Computed values

Compound & Symmetry & Theory & Result \\
\hline
Tl2Si2O7 & C2/m, monoclinic & r2SCAN meta-GGA & unit cell volume (22 atoms) 282.0 Å³ \\
Cs2AgCrF6 & P-3m1, trigonal & PBE+U & cell volume V (10 atoms) 220.0 Å³; volume per atom 22.00 Å³ \\
TlCoFeF6 & P-1, triclinic & r²SCAN+U & volume of the conventional unit cell 285.7 Å³; number of formula units Z 2 \\
C4H6N2S2Sn & Pmmn, orthorhombic & rVV10 & conventional cell volume (Z = 2) 410.0 Å³ \\
SnPb3TeSe3 & Pm, monoclinic & rVV10 & cell volume V (8 atoms) 253.9 Å³; volume per atom 31.73 Å³ \\
TaPd2 & Immm, orthorhombic & HSE06 hybrid DFT & unit cell volume 93.10 Å³; number of atoms in the cell 6; volume per atom 15.52 Å³ \\
CSi3 & P3m1, trigonal & SevenNet-0 (machine-learned potential) & volume of the unit cell (Z = 2) 114.4 Å³ \\
C12H10Se2 & P21/c, monoclinic & rVV10 & unit cell volume (Z = 2) 554.1 Å³ \\